## Cr2HfSr3O9 (C2/m)
PBE+U results
remark: another spin order may be lower
magnetic moment: 2.00 μB per formula unit

## SRO (I4/mcm)
rVV10 results
magnetic moment: 1.91 μB per formula unit

## Ga4IrRe (F222)
DFT-r2SCAN results
magnetic moment: 0.00 μB per formula unit

## CdCs2Br2Cl2 (I4/mmm)
r2SCAN+rVV10 results
magnetic moment: 0.00 μB per formula unit

## GaInCo2 (P4/mmm)
DFT-r2SCAN results
magnetic moment: 0.00 μB per formula unit

## Nb3Se3S (P6_3/m)
DFT-r2SCAN results
magnetic moment: 0.00 μB per formula unit

## Y2MnCo2Si5 (C2/c)
DFT-r2SCAN results
magnetic moment: 1.83 μB per formula unit

## GeTe3 (Pmm2)
r2SCAN+rVV10 results
magnetic moment: 0.00 μB per formula unit